Simulation summary

At the r2SCAN+rVV10 level, Cs2CaEuBi2 (P-4m2) shows an entropy of lattice vibrations at 50 K of 89.4 J/(mol K), an entropy of lattice vibrations at 100 K of 172.8 J/(mol K), an entropy of lattice vibrations at 200 K of 270.6 J/(mol K), an entropy of lattice vibrations at 298 K of 328.8 J/(mol K), an entropy of lattice vibrations at 600 K of 432.6 J/(mol K) and an entropy of lattice vibrations at 1000 K of 508.8 J/(mol K).
According to r²SCAN, silver lanthanum molybdate (LaAgMo2O8) (I-4) has an entropy of lattice vibrations at 50 K of 32 J/(mol K), an entropy of lattice vibrations at 100 K of 95 J/(mol K), an entropy of lattice vibrations at 200 K of 206 J/(mol K), an entropy of lattice vibrations at 298 K of 290 J/(mol K), an entropy of lattice vibrations at 600 K of 469 J/(mol K) and an entropy of lattice vibrations at 1000 K of 614 J/(mol K).
According to r2SCAN+U, BaMn2(P2O7)2 (P-1) has an entropy of lattice vibrations at 50 K of 25 J/(mol K), an entropy of lattice vibrations at 100 K of 88 J/(mol K), an entropy of lattice vibrations at 200 K of 225 J/(mol K), an entropy of lattice vibrations at 298 K of 344 J/(mol K), an entropy of lattice vibrations at 600 K of 622 J/(mol K) and an entropy of lattice vibrations at 1000 K of 865 J/(mol K).
According to r²SCAN, HoCoC2 (Amm2) has an entropy of lattice vibrations at 50 K of 5.6 J/(mol K), an entropy of lattice vibrations at 100 K of 22.4 J/(mol K), an entropy of lattice vibrations at 200 K of 54.8 J/(mol K), an entropy of lattice vibrations at 298 K of 81.2 J/(mol K), an entropy of lattice vibrations at 600 K of 138.8 J/(mol K) and an entropy of lattice vibrations at 1000 K of 186.4 J/(mol K).
At the r²SCAN level, silver orthoborate (Ag3BO3) (R-3c) shows an entropy of lattice vibrations at 50 K of 39.9 J/(mol K), an entropy of lattice vibrations at 100 K of 89.6 J/(mol K), an entropy of lattice vibrations at 200 K of 159.6 J/(mol K), an entropy of lattice vibrations at 298 K of 208.6 J/(mol K), an entropy of lattice vibrations at 600 K of 310.1 J/(mol K) and an entropy of lattice vibrations at 1000 K of 392.7 J/(mol K).
According to r²SCAN, MgMnCr4Se8 (F-43m) has an entropy of lattice vibrations at 50 K of 38 J/(mol K), an entropy of lattice vibrations at 100 K of 137 J/(mol K), an entropy of lattice vibrations at 200 K of 315 J/(mol K), an entropy of lattice vibrations at 298 K of 440 J/(mol K), an entropy of lattice vibrations at 600 K of 675 J/(mol K) and an entropy of lattice vibrations at 1000 K of 851 J/(mol K).
According to r²SCAN, indium gallium zinc oxide (ZnInGaO4) (R3m) has an entropy of lattice vibrations at 50 K of 8.4 J/(mol K), an entropy of lattice vibrations at 100 K of 32.2 J/(mol K), an entropy of lattice vibrations at 200 K of 87.5 J/(mol K), an entropy of lattice vibrations at 298 K of 136.5 J/(mol K), an entropy of lattice vibrations at 600 K of 242.2 J/(mol K) and an entropy of lattice vibrations at 1000 K of 327.6 J/(mol K).
At the r²SCAN level, rhombohedral strontium uranate (SrUO4) shows an entropy of lattice vibrations at 50 K of 9.0 J/(mol K), an entropy of lattice vibrations at 100 K of 33.0 J/(mol K), an entropy of lattice vibrations at 200 K of 84.6 J/(mol K), an entropy of lattice vibrations at 298 K of 127.8 J/(mol K), an entropy of lattice vibrations at 600 K of 220.2 J/(mol K) and an entropy of lattice vibrations at 1000 K of 294.0 J/(mol K). Experimentally, SrUO4 (R-3m) has a standard entropy of 153.2 J/(mol K) (α, 298.15 K, adiabatic calorimetry).
According to r²SCAN, praseodymium oxysulfide (Pr2O2S) (P-3m1) has an entropy of lattice vibrations at 50 K of 9.0 J/(mol K), an entropy of lattice vibrations at 100 K of 34.5 J/(mol K), an entropy of lattice vibrations at 200 K of 86.0 J/(mol K), an entropy of lattice vibrations at 298 K of 126.5 J/(mol K), an entropy of lattice vibrations at 600 K of 207.0 J/(mol K) and an entropy of lattice vibrations at 1000 K of 269.5 J/(mol K).
According to r2SCAN+rVV10, CsCuNpS3 (Cmcm) has an entropy of lattice vibrations at 50 K of 31.8 J/(mol K), an entropy of lattice vibrations at 100 K of 81.0 J/(mol K), an entropy of lattice vibrations at 200 K of 160.2 J/(mol K), an entropy of lattice vibrations at 298 K of 214.2 J/(mol K), an entropy of lattice vibrations at 600 K of 315.0 J/(mol K) and an entropy of lattice vibrations at 1000 K of 390.6 J/(mol K).
According to r2SCAN+rVV10, Bi2Sb2Te3Se3 (R3m) has an entropy of lattice vibrations at 50 K of 90 J/(mol K), an entropy of lattice vibrations at 100 K of 214 J/(mol K), an entropy of lattice vibrations at 200 K of 371 J/(mol K), an entropy of lattice vibrations at 298 K of 468 J/(mol K), an entropy of lattice vibrations at 600 K of 640 J/(mol K) and an entropy of lattice vibrations at 1000 K of 768 J/(mol K).
At the r²SCAN level, KZn4AsP2 (R-3m) shows an entropy of lattice vibrations at 50 K of 41.6 J/(mol K), an entropy of lattice vibrations at 100 K of 112.0 J/(mol K), an entropy of lattice vibrations at 200 K of 219.2 J/(mol K), an entropy of lattice vibrations at 298 K of 291.2 J/(mol K), an entropy of lattice vibrations at 600 K of 425.6 J/(mol K) and an entropy of lattice vibrations at 1000 K of 526.4 J/(mol K).
At the r2SCAN+rVV10 level, Ga2Se2S (I41md) shows an entropy of lattice vibrations at 50 K of 25.5 J/(mol K), an entropy of lattice vibrations at 100 K of 65.5 J/(mol K), an entropy of lattice vibrations at 200 K of 129.0 J/(mol K), an entropy of lattice vibrations at 298 K of 173.5 J/(mol K), an entropy of lattice vibrations at 600 K of 257.0 J/(mol K) and an entropy of lattice vibrations at 1000 K of 320.0 J/(mol K).
At the r²SCAN level, Ba4PtO6 (R-3c) shows an entropy of lattice vibrations at 50 K of 35 J/(mol K), an entropy of lattice vibrations at 100 K of 103 J/(mol K), an entropy of lattice vibrations at 200 K of 220 J/(mol K), an entropy of lattice vibrations at 298 K of 309 J/(mol K), an entropy of lattice vibrations at 600 K of 486 J/(mol K) and an entropy of lattice vibrations at 1000 K of 624 J/(mol K).
At the r2SCAN+rVV10 level, KGdS2 (R-3m) shows an entropy of lattice vibrations at 50 K of 12.8 J/(mol K), an entropy of lattice vibrations at 100 K of 43.6 J/(mol K), an entropy of lattice vibrations at 200 K of 96.8 J/(mol K), an entropy of lattice vibrations at 298 K of 132.8 J/(mol K), an entropy of lattice vibrations at 600 K of 200.4 J/(mol K) and an entropy of lattice vibrations at 1000 K of 250.8 J/(mol K).
According to r²SCAN, Tb3FeGaS7 (P63) has an entropy of lattice vibrations at 50 K of 42 J/(mol K), an entropy of lattice vibrations at 100 K of 126 J/(mol K), an entropy of lattice vibrations at 200 K of 272 J/(mol K), an entropy of lattice vibrations at 298 K of 378 J/(mol K), an entropy of lattice vibrations at 600 K of 577 J/(mol K) and an entropy of lattice vibrations at 1000 K of 728 J/(mol K).
At the r²SCAN level, ordered CoGa0.2Al0.8 (P4/mmm) shows an entropy of lattice vibrations at 50 K of 1.2 J/(mol K), an entropy of lattice vibrations at 100 K of 8.2 J/(mol K), an entropy of lattice vibrations at 200 K of 27.8 J/(mol K), an entropy of lattice vibrations at 298 K of 43.8 J/(mol K), an entropy of lattice vibrations at 600 K of 76.2 J/(mol K) and an entropy of lattice vibrations at 1000 K of 101.0 J/(mol K).
According to r²SCAN, Sr2Al2SiO7 (P21) has an entropy of lattice vibrations at 50 K of 13 J/(mol K), an entropy of lattice vibrations at 100 K of 52 J/(mol K), an entropy of lattice vibrations at 200 K of 137 J/(mol K), an entropy of lattice vibrations at 298 K of 210 J/(mol K), an entropy of lattice vibrations at 600 K of 379 J/(mol K) and an entropy of lattice vibrations at 1000 K of 521 J/(mol K).
According to r²SCAN, TaPd2 (Immm) has an entropy of lattice vibrations at 50 K of 11.1 J/(mol K), an entropy of lattice vibrations at 100 K of 39.0 J/(mol K), an entropy of lattice vibrations at 200 K of 82.2 J/(mol K), an entropy of lattice vibrations at 298 K of 110.1 J/(mol K), an entropy of lattice vibrations at 600 K of 161.4 J/(mol K) and an entropy of lattice vibrations at 1000 K of 199.2 J/(mol K).
At the r2SCAN+rVV10 level, GaPSe3S (P1) shows an entropy of lattice vibrations at 50 K of 28.2 J/(mol K), an entropy of lattice vibrations at 100 K of 73.8 J/(mol K), an entropy of lattice vibrations at 200 K of 146.4 J/(mol K), an entropy of lattice vibrations at 298 K of 197.4 J/(mol K), an entropy of lattice vibrations at 600 K of 295.8 J/(mol K) and an entropy of lattice vibrations at 1000 K of 370.8 J/(mol K).
According to r2SCAN+U, Sr3YFeO6 (R-3c) has an entropy of lattice vibrations at 50 K of 15 J/(mol K), an entropy of lattice vibrations at 100 K of 65 J/(mol K), an entropy of lattice vibrations at 200 K of 172 J/(mol K), an entropy of lattice vibrations at 298 K of 258 J/(mol K), an entropy of lattice vibrations at 600 K of 433 J/(mol K) and an entropy of lattice vibrations at 1000 K of 569 J/(mol K).
According to r2SCAN+rVV10, BaZnMnTe3 (Cmcm) has an entropy of lattice vibrations at 50 K of 53.4 J/(mol K), an entropy of lattice vibrations at 100 K of 126.6 J/(mol K), an entropy of lattice vibrations at 200 K of 220.2 J/(mol K), an entropy of lattice vibrations at 298 K of 278.4 J/(mol K), an entropy of lattice vibrations at 600 K of 381.6 J/(mol K) and an entropy of lattice vibrations at 1000 K of 457.8 J/(mol K).
At the r²SCAN level, marcasite lithium superoxide (LiO2) (Pnnm) shows an entropy of lattice vibrations at 50 K of 1.5 J/(mol K), an entropy of lattice vibrations at 100 K of 9.9 J/(mol K), an entropy of lattice vibrations at 200 K of 33.9 J/(mol K), an entropy of lattice vibrations at 298 K of 54.6 J/(mol K), an entropy of lattice vibrations at 600 K of 98.7 J/(mol K) and an entropy of lattice vibrations at 1000 K of 134.7 J/(mol K).
At the r²SCAN level, lanthanum fluoride selenide (LaSeF) (P63/mmc) shows an entropy of lattice vibrations at 50 K of 10.8 J/(mol K), an entropy of lattice vibrations at 100 K of 35.4 J/(mol K), an entropy of lattice vibrations at 200 K of 75.0 J/(mol K), an entropy of lattice vibrations at 298 K of 102.0 J/(mol K), an entropy of lattice vibrations at 600 K of 152.4 J/(mol K) and an entropy of lattice vibrations at 1000 K of 190.2 J/(mol K).
According to r2SCAN+rVV10, Ho2CdS4 (Fd-3m) has an entropy of lattice vibrations at 50 K of 31.5 J/(mol K), an entropy of lattice vibrations at 100 K of 83.3 J/(mol K), an entropy of lattice vibrations at 200 K of 172.2 J/(mol K), an entropy of lattice vibrations at 298 K of 233.8 J/(mol K), an entropy of lattice vibrations at 600 K of 351.4 J/(mol K) and an entropy of lattice vibrations at 1000 K of 439.6 J/(mol K).
At the r2SCAN+rVV10 level, HfTe3 (P21/m) shows an entropy of lattice vibrations at 50 K of 28.4 J/(mol K), an entropy of lattice vibrations at 100 K of 74.8 J/(mol K), an entropy of lattice vibrations at 200 K of 136.4 J/(mol K), an entropy of lattice vibrations at 298 K of 174.8 J/(mol K), an entropy of lattice vibrations at 600 K of 243.6 J/(mol K) and an entropy of lattice vibrations at 1000 K of 294.4 J/(mol K).
According to r²SCAN, CrNb4S8 (P63/mmc) has an entropy of lattice vibrations at 50 K of 13 J/(mol K), an entropy of lattice vibrations at 100 K of 62 J/(mol K), an entropy of lattice vibrations at 200 K of 187 J/(mol K), an entropy of lattice vibrations at 298 K of 291 J/(mol K), an entropy of lattice vibrations at 600 K of 500 J/(mol K) and an entropy of lattice vibrations at 1000 K of 662 J/(mol K).
According to r2SCAN+rVV10, BaSrMgAs2 (Cmc21) has an entropy of lattice vibrations at 50 K of 26.0 J/(mol K), an entropy of lattice vibrations at 100 K of 74.5 J/(mol K), an entropy of lattice vibrations at 200 K of 146.5 J/(mol K), an entropy of lattice vibrations at 298 K of 193.0 J/(mol K), an entropy of lattice vibrations at 600 K of 278.5 J/(mol K) and an entropy of lattice vibrations at 1000 K of 341.5 J/(mol K).
At the r²SCAN level, wurtzite BAs (P63mc) shows an entropy of lattice vibrations at 50 K of 1.0 J/(mol K), an entropy of lattice vibrations at 100 K of 6.0 J/(mol K), an entropy of lattice vibrations at 200 K of 19.0 J/(mol K), an entropy of lattice vibrations at 298 K of 30.8 J/(mol K), an entropy of lattice vibrations at 600 K of 58.8 J/(mol K) and an entropy of lattice vibrations at 1000 K of 82.6 J/(mol K). When BAs (F-43m) is measured, the standard entropy is 31.5 J/(mol K) (298 K).
According to r²SCAN, half-Heusler TiNiGe (F-43m) has an entropy of lattice vibrations at 50 K of 3.0 J/(mol K), an entropy of lattice vibrations at 100 K of 17.1 J/(mol K), an entropy of lattice vibrations at 200 K of 50.7 J/(mol K), an entropy of lattice vibrations at 298 K of 76.2 J/(mol K), an entropy of lattice vibrations at 600 K of 125.7 J/(mol K) and an entropy of lattice vibrations at 1000 K of 163.5 J/(mol K).
At the r²SCAN level, Ga4B6O15 (R3) shows an entropy of lattice vibrations at 50 K of 12 J/(mol K), an entropy of lattice vibrations at 100 K of 60 J/(mol K), an entropy of lattice vibrations at 200 K of 192 J/(mol K), an entropy of lattice vibrations at 298 K of 318 J/(mol K), an entropy of lattice vibrations at 600 K of 628 J/(mol K) and an entropy of lattice vibrations at 1000 K of 907 J/(mol K).
At the r²SCAN level, Ba2Zn2O2TeSe (P3m1) shows an entropy of lattice vibrations at 50 K of 41.6 J/(mol K), an entropy of lattice vibrations at 100 K of 112.0 J/(mol K), an entropy of lattice vibrations at 200 K of 216.0 J/(mol K), an entropy of lattice vibrations at 298 K of 286.4 J/(mol K), an entropy of lattice vibrations at 600 K of 420.0 J/(mol K) and an entropy of lattice vibrations at 1000 K of 520.0 J/(mol K).